Computed values

Cu2SnSeTe2 (Cmc21)
functional: PET-OMAD-S (machine-learned potential)
volume of the unit cell: 632.0 Å³
number of atoms in the cell: 24
volume per atom: 26.33 Å³

NiPdTe (Pnma)
functional: r2SCAN meta-GGA
volume of the unit cell: 199.6 Å³
number of formula units Z: 4